Calculations on SrCaO2 (space group R-3m) with PET-OMat-S+D3(BJ) (machine-learned potential) yield a unit-cell volume (hexagonal axes, 12 atoms) of 185.1 Å³ and a volume per atom of 15.42 Å³.
With r2SCAN meta-GGA, we obtain for Sn2HfGeN4 (space group Cm) a unit cell volume of 246.4 Å³, a number of formula units Z of 2 and a volume per atom of 15.40 Å³.